Simulation summary

- Ni2Au7Ga3 in Pmmm: r2SCAN volume of the unit cell 190.1 Å³, number of atoms in the cell 12
- KAgAu2Se2 in C2/c: HSE06 volume of the unit cell (24 atoms) 740.2 Å³
- Bi3SbSe3Te3 in R3m: PET-MAD-S 1.6+D3(BJ) (machine-learned potential) volume of the unit cell (hexagonal axes) 934.0 Å³, number of formula units Z 3
- InGa2Sb3 in Imm2: PET-OMat-S (machine-learned potential) volume of the unit cell (Z = 2) 384.7 Å³
- V3NiPt2 in P4/mmm: r2SCAN volume of the unit cell (Z = 1) 80.82 Å³, volume per atom 13.47 Å³
- Tl4Pb3Se5 in R-3m: r2SCAN+rVV10 volume of the unit cell (hexagonal axes) 1105 Å³, number of atoms in the cell 36
- W3Ru in P2/m: PET-OMat-S (machine-learned potential) volume of the unit cell 62.70 Å³, number of atoms in the cell 4, volume per atom 15.68 Å³
- GdSiO in C2/m: HSE06 volume of the unit cell 213.6 Å³, number of formula units Z 4
- CsRaP in Pnma: r2SCAN+rVV10 volume of the unit cell (Z = 4) 481.8 Å³
- GeBiSbS4 in R3m: LDA volume of the unit cell (hexagonal axes) 466.1 Å³, number of formula units Z 3
- half-Heusler HfCoSb: r2SCAN+D4 volume of the unit cell (Z = 4) 217.6 Å³, volume per atom 18.13 Å³
- Ba3Al2Sn2 in Immm: r2SCAN volume of the unit cell (Z = 2) 505.4 Å³
- Rb3NpGe2O8 in C2/m: r2SCAN+U volume of the unit cell 486.1 Å³, number of atoms in the cell 28
- Hf4Zr2MnZn5 in Cm: PBEsol volume of the unit cell (24 atoms) 411.1 Å³, volume per atom 17.13 Å³
- La3Al2Ge2 in Immm: r2SCAN volume of the unit cell (14 atoms) 367.1 Å³, volume per atom 26.22 Å³
- Ba2BiTaO6 in P4/mmm: SevenNet-0 (machine-learned potential) volume of the unit cell 163.0 Å³, number of atoms in the cell 10, volume per atom 16.30 Å³